| Crystal | Symmetry | System | experimental value | Method | Result |
|---|---|---|---|---|---|
| hexagonal TiP2 | P-62m, no. 189 | - | TiP2 (phase not stated): density 4.272 g/cm³ (X-ray) | r²SCAN | density 4.03 g/cm^3; energy relative to the most stable decomposition products 394 meV atom⁻¹; cohesion energy 4.31 eV per atom; N(E_F) 0.55 per eV per atom |
| orthorhombic K5AuO2I2 | Pbam, no. 55 | - | - | r2SCAN+rVV10 | density 4.15 g/cm^3; energy relative to the most stable decomposition products -54 meV atom⁻¹; cohesion energy 3.12 eV per atom |
| Sr2TiIrO6 | C2/m | - | - | r²SCAN | density 7.04 g/cm^3; energy relative to the most stable decomposition products -8 meV atom⁻¹; cohesion energy 5.90 eV per atom; N(E_F) 0.28 per eV per atom |
| Cd2SiS4 | I-4 | - | - | r²SCAN | density 3.89 g/cm^3; energy relative to the most stable decomposition products 22 meV atom⁻¹; cohesion energy 3.44 eV per atom |
| orthorhombic NaPtB | Cmce, no. 64 | - | - | r²SCAN | density 7.00 g/cm^3; energy relative to the most stable decomposition products 60 meV atom⁻¹; cohesion energy 4.62 eV per atom; N(E_F) 0.34 per eV per atom |
| HoFeO3 perovskite | - | - | density 7.956 g/cm³ (single crystal, X-ray density, X-ray diffraction) | r²SCAN | density 8.07 g/cm^3; energy relative to the most stable decomposition products -4 meV atom⁻¹ |
| orthorhombic AgSe2 | Pnnm, no. 58 | - | - | r²SCAN | density 6.25 g/cm^3; cohesion energy 2.73 eV per atom; N(E_F) 0.444 per eV per atom |
| rhombohedral Sr2PBr | R-3m, no. 166 | - | - | PBEsol | density 3.857 g/cm^3; mean nearest-neighbour distance 3.059 Å; lattice parameter a 4.414 Å; lattice parameter c 21.91 Å; average P-site bond length (6 nearest neighbors) 2.975 Å |
| triclinic CoO(OH)·H2O | P1, no. 1 | spin-unpolarized | Co(OH)3 (phase not stated): density 4.46 g/cm³ | r2SCAN+rVV10 | density 3.79 g/cm^3; cohesion energy 4.09 eV per atom |
| hexagonal KTaS3 | P63mc, no. 186 | - | - | r²SCAN | density 4.08 g/cm^3; cohesion energy 4.81 eV per atom |
| LaAuSn | F-43m | no spin | - | r²SCAN | density 8.93 g/cm^3; cohesion energy 4.49 eV per atom |
| triclinic Tl3Ti3I14 | P-1, no. 2 | - | - | r2SCAN+rVV10 | density 5.58 g/cm^3; energy relative to the most stable decomposition products 57 meV atom⁻¹; cohesion energy 2.89 eV per atom |
| PdAs | Fm-3m | - | - | r²SCAN | density 8.61 g/cm^3; energy relative to the most stable decomposition products 245 meV atom⁻¹; cohesion energy 3.60 eV per atom; N(E_F) 0.52 per eV per atom |
| BaCu2Pd4O8 | Cmmm | - | - | r²SCAN | density 6.86 g/cm^3; energy relative to the most stable decomposition products 75 meV atom⁻¹; cohesion energy 4.20 eV per atom; N(E_F) 0.46 per eV per atom |
| PbGaF7 | Imma | - | - | r²SCAN | density 4.78 g/cm^3; energy relative to the most stable decomposition products 35 meV atom⁻¹; cohesion energy 3.71 eV per atom |
| trigonal KCd2ScTe4 | P-3m1, no. 164 | - | - | r²SCAN | density 4.98 g/cm^3; cohesion energy 3.01 eV per atom |